Simulation summary

When hole carriers in lanthanum gallate (LaGaO3) (#140) is calculated with r²SCAN + SOC, the thermopower S with 1e+18 carriers/cm³ at 900 K is 870 uV/K, the thermopower S with 1e+19 carriers/cm³ at 900 K is 672 uV/K, the thermopower S with 1e+20 carriers/cm³ at 900 K is 475 uV/K and the thermopower S with 1e+21 carriers/cm³ at 900 K is 286 uV/K.
When hole carriers in Mg2Cd2TeSe3 (#5) is calculated with HSE06 + SOC, the thermopower S with 1e+18 carriers/cm³ at 900 K is 710 uV/K, the thermopower S with 1e+19 carriers/cm³ at 900 K is 512 uV/K, the thermopower S with 1e+20 carriers/cm³ at 900 K is 317 uV/K and the thermopower S with 1e+21 carriers/cm³ at 900 K is 143 uV/K.
When electron transport in CuNb3O8 (#14) is calculated with HSE06 + SOC, the thermopower S with 1e+18 carriers/cm³ at 900 K is -813 uV/K, the thermopower S with 1e+19 carriers/cm³ at 900 K is -616 uV/K, the thermopower S with 1e+20 carriers/cm³ at 900 K is -418 uV/K and the thermopower S with 1e+21 carriers/cm³ at 900 K is -221 uV/K.
When electron transport in LuSBr (#59) is calculated with r²SCAN + SOC, the thermopower S with 1e+18 carriers/cm³ at 900 K is -750 uV/K, the thermopower S with 1e+19 carriers/cm³ at 900 K is -552 uV/K, the thermopower S with 1e+20 carriers/cm³ at 900 K is -357 uV/K and the thermopower S with 1e+21 carriers/cm³ at 900 K is -179 uV/K.
When hole carriers in Ca3Al2P4 (#15) is calculated with HSE06 + SOC, the thermopower S with 1e+18 carriers/cm³ at 900 K is 558 uV/K, the thermopower S with 1e+19 carriers/cm³ at 900 K is 361 uV/K, the thermopower S with 1e+20 carriers/cm³ at 900 K is 180 uV/K and the thermopower S with 1e+21 carriers/cm³ at 900 K is 67 uV/K.
We ran r²SCAN + SOC on hole carriers in NaTa3N5 (#63) (remark: The undoped crystal's own electrons and holes change the coefficient by 10 μV/K or more up to 10²¹ per cm³ at 300 K, up to 10²¹ at 600 K and up to 10²¹ at 900 K, and the second set's often at heavier doping and lower temperature too. Those values hang on the overlap, and on giving electrons and holes the same relaxation time. r2SCAN can close a real gap. HSE06 gives these bands no gap) and found that its thermopower S with 1e+18 carriers/cm³ at 900 K is 9 uV/K, its thermopower S with 1e+19 carriers/cm³ at 900 K is 9 uV/K, its thermopower S with 1e+20 carriers/cm³ at 900 K is 8 uV/K and its thermopower S with 1e+21 carriers/cm³ at 900 K is 1 uV/K.
When electrons in Ba3Hf2O7 (I4/mmm) is calculated with r²SCAN + SOC, the thermopower S with 1e+18 carriers/cm³ at 900 K is -708 uV/K, the thermopower S with 1e+19 carriers/cm³ at 900 K is -510 uV/K, the thermopower S with 1e+20 carriers/cm³ at 900 K is -315 uV/K and the thermopower S with 1e+21 carriers/cm³ at 900 K is -132 uV/K.
When hole carriers in LiScGeO4 (#62) is calculated with r²SCAN + SOC, the thermopower S with 1e+18 carriers/cm³ at 900 K is 817 uV/K, the thermopower S with 1e+19 carriers/cm³ at 900 K is 619 uV/K, the thermopower S with 1e+20 carriers/cm³ at 900 K is 420 uV/K and the thermopower S with 1e+21 carriers/cm³ at 900 K is 224 uV/K.